crystal, symmetry, case, method, remark, formation energy from the elements [eV per atom]
MgHfN2, I41/amd, -, r2SCANh, -, -1.70
MgHf2, "I4/mmm, #139", -, r²SCAN, -, 0.01
TiMoCN, "Pmm2, #25", -, r²SCAN, -, -0.65
Zr3Ti2Ir3, "P6_3/mcm, #193", -, HSE, -, -0.92
CuAlW2O8, "P2/c, #13", -, r²SCAN, -, -2.27
Y2Ta3Ge4, "P2_1/c, #14", -, r²SCAN, -, -0.71
LiSi3B6, "Cmce, #64", -, r²SCAN, -, -0.15
In2PBi, I-42d, -, GGA-PBEsol, -, -0.04
SrEuCl2F2, "P4mm, #99", -, r²SCAN, -, -3.56
CrFe, P4/nmm, -, r²SCAN, -, 0.15
BaAg2SiS3Se, "P1, #1", -, MACE-MPA-0 (machine-learned potential), -, -0.87
Hg2In2Se3, "R-3m, #166", -, r2SCAN+rVV10, -, -0.45
Zr3NiIr2In2Al, "Amm2, #38", -, r²SCAN, -, -0.78
SnGe2Pb2, Cm, -, PET-MAD-S 1.6 (machine-learned potential), -, 0.16
In4GeSb2Te, I-42m, -, r²SCAN, -, -0.24
SrRuFeP2, "I-4m2, #119", -, HSE, doubtful: it includes the strain energy of another functional's geometry, -0.66
Zr3TiSe8, "Cmmm, #65", -, r²SCAN, -, -1.36
ScTiN2, "I4_1/amd, #141", -, r²SCAN, -, -2.04
L12 VCo3, -, -, DFT-LDA, doubtful: it includes the strain energy of another functional's geometry, -0.27
Mo6RuAlC4, "P-6m2, #187", -, SCAN+rVV10, doubtful: it includes the strain energy of another functional's geometry, 0.04
VTeSe, "C2/m, #12", -, r2SCAN+rVV10, -, -0.65
CaCu2SiSe3Te, "Cm, #8", "44% unlike-species pairs, Cm ordering", GGA-PBEsol, -, -0.58
Nb2Al3, "P4/m, #83", -, optB88-vdW, -, -0.33
GaNbTe3, "P4/nmm, #129", -, r2SCAN+rVV10, -, -0.24
Cu3Cd2Zn2GaAl2Te8Se2, "C2, #5", -, r²SCAN, -, -0.50
Al5AsSb4, I-4m2, -, GGA-PBEsol, -, -0.16
Cs2NaInP2, "Ibam, #72", -, r2SCAN+rVV10, -, -0.62
SrSbF, "P2_1/m, #11", -, vdW-DF-cx, -, -2.31
VS2I2, "P-1, #2", -, r2SCAN+rVV10, -, -0.60
Bi2MgSnO6, "R3, #146", -, r2SCANh, -, -1.76
ScGa2, "P6/mmm, #191", -, TM, -, -0.65
Ni5ZrO4(BO3)2, "Pmc2_1, #26", -, r2SCAN+U, -, -2.02